First-principles data

Ca4CdO5 (R-3m); r2SCAN+rVV10; volume of the conventional unit cell (hexagonal axes, 30 atoms): 403.8 Å³; volume per atom: 13.46 Å³
cubic perovskite potassium tantalate; PBE; volume of the conventional unit cell (Z = 1): 65.02 Å³